Calculated properties

Compound & Symmetry & Case & Theory & Cleaving energy [J/m²] \\
\hline
CdCl2-type CdBr₂ & - & sheet, 3-layer-thick film & PBE+D3(BJ) & 0.2 \\
rhombohedral Al₂TeSe & No. 160 & sheet, 4-layer-thick film & PBE+D3(BJ) & 0.3 \\